Computed values

When C9H8BrNTe (P-1) is calculated with LDA, the electron effective mass is 1.58 m0.

We ran r2SCAN+D3(BJ) on Sr$_4$Ca$_2$P$_3$At$_3$ (C2/m, #12) (remark: doubtful) and found that its electron effective mass is 0.47 m0.